Crystal; Space group; Case; Theory; Remark; Result; experiment
Mg4Sb2O; I4/mmm; -; r2SCAN meta-GGA; -; bulk modulus 69 GPa; -
monoclinic Mg2GeTe2Se2; C2, no. 5; -; HSE06 hybrid DFT; -; "calculated least direct gap 1.52 eV; calculated band gap with spin-orbit coupling 1.44 eV"; -
Fm-3m Al(100)/P4/nmm SnO(001) junction; -; -; r2SCAN+rVV10; this method failed a lab check: work of separation; work of separation 0.553 J/m²; -
HoBi; Fm-3m; -; r2SCAN+rVV10; -; "rms displacement along one axis at 0 K (Ho) 0.036 Å; rms displacement along one axis at 0 K (Bi) 0.032 Å"; -
AuCl3; P21/c; +1.5% biaxial strain in the (001) plane; r2SCAN+D3(BJ); -; calculated band gap 1.42 eV; -
hexagonal La3NpO6Cl3; P63/m, no. 176; -; r2SCAN meta-GGA; -; "nearest neighbours (Np–O) 2.08 Å; nearest neighbours (La–O) 2.45 Å; nearest neighbours (La–Cl) 3.05 Å"; -
monoclinic TiAsTe4; C2/m, no. 12; -; r2SCAN+rVV10; -; "elastic constant (C44) 31.2 GPa; elastic constant (C55) 21.4 GPa; elastic constant (C66) 9.4 GPa; elastic constant (C15) -11.1 GPa; elastic constant (C25) 4.6 GPa; elastic constant (C35) -18.4 GPa"; -
hexagonal Ta2AlB6; P6/mmm, no. 191; -; r2SCAN meta-GGA; -; "unscreened plasma energy of free electrons 6.14 eV; least unscreened plasma energy over polarisations 5.96 eV; plasmonic quality −ε1/ε2 at 633 nm 0.01; sunlight absorbed by an opaque piece 38 %; daylight through a 10 nm film 21 %; width of hyperbolic range 0.00 eV"; -
Y2ScPdO; P4/mmm; -; r2SCAN meta-GGA; -; "electrons per atom (filled shells, O 2p) 4.9; band centre from the Fermi level (filled shells, O 2p) -6.86 eV"; -
alpha-W; -; -; DFT (PBEsol); -; "isotropic shear modulus 159 GPa; isotropic Young's modulus 410 GPa; isotropic Poisson's ratio 0.290; elastic constant C11 554 GPa; elastic constant C12 212 GPa; elastic constant C13 212 GPa"; shear modulus 153 GPa (bcc), Young's modulus 390 GPa (fiber), Poisson's ratio 0.28 (wire), C11 501 GPa (bcc), C12 198 GPa (bcc, single crystal, 298 K)
orthorhombic C3H2F3N; P212121, no. 19; -; r2SCAN+rVV10; -; "energy above hull 383 meV/atom; cohesive energy 4.58 eV/atom; density 1.76 g/cm³"; -
amorphous Ge42As17Sb10Te31 (at.%); -; -; r2SCAN+rVV10; a learned potential made the glass; "harmonic heat capacity (100 K) 0.193 J/(g K); harmonic heat capacity (150 K) 0.225 J/(g K); harmonic heat capacity (200 K) 0.240 J/(g K); harmonic heat capacity (250 K) 0.248 J/(g K); harmonic heat capacity (300 K) 0.252 J/(g K); harmonic heat capacity (400 K) 0.257 J/(g K)"; -
tetragonal AgTe3; I4/mmm, no. 139; -; r2SCAN+rVV10; -; states at Fermi level with spin-orbit coupling 0.40 per eV per atom; -
tetragonal AgInSe2 (110) surface; -; thickness t = 4.3 Å; DFT-LDA; -; calculated band gap 1.77 eV; bulk AgInSe2 (chalcopyrite, I-42d): band gap 1.2 eV (direct)
Mo2Zn9Ga3; P-3m1; -; r2SCAN meta-GGA; -; resistivity times mean free path along worst axis 20.3 ×10⁻¹⁶ Ω m²; -
cubic Ni3MoTe4; P-43m, no. 215; -; r2SCAN + spin-orbit coupling; -; "orbital moments (spins along a, Ni) 0.032 μB; orbital moments (spins along a, Mo) -0.013 μB"; -
NdPtIn; P-62m; -; r2SCAN meta-GGA; -; states at Fermi level with spin-orbit coupling 0.75 per eV per atom; -
orthorhombic V6W5Ge; Immm, no. 71; -; r2SCAN meta-GGA; -; "wavelength (dip in reflectance) 480 nm; reflectance (dip in reflectance) 52 %"; -
tetragonal Ca5Zn; P4/mmm, no. 123; -; r2SCAN meta-GGA; -; "plasma frequency 3.95 eV; rms Fermi velocity 4.37 ×10⁵ m/s; resistivity times mean free path 16.1 ×10⁻¹⁶ Ω m²; lowest plasma frequency 3.71 eV; highest plasma frequency 4.38 eV; resistivity times mean free path along best axis 13.7 ×10⁻¹⁶ Ω m²"; -
monoclinic CsRbHOI; Cm, no. 8; -; SevenNet-l3i5 (machine-learned potential); -; formation energy -1.41 eV/atom; -
Sc5Al2Te2; Cmce; neutral Sc vacancy, site 16g at 0.13 0.17 0.33, Sc-rich; r2SCAN meta-GGA; -; formation energy 1.82 eV; -
YAg; Pm-3m; -; vdW-DF2; -; "density of states within about 0.2 eV of the Fermi level 0.722 states/eV per atom; mean Fermi velocity 4.982 10⁵ m/s"; -
In2PbF4; -; neutral Pb-site vacancy in a sheet, 28-atom supercell, elemental reference states; vdW-DF2; doubtful: it includes the strain energy of another functional's geometry; formation energy 4.48 eV; -
monoclinic Na2MnI5; Cm, no. 8; -; HSE06 hybrid DFT; -; "sizes of the largest moments within atomic spheres (Mn) 4.28 μB; sizes of the largest moments within atomic spheres (I) 0.10 μB"; -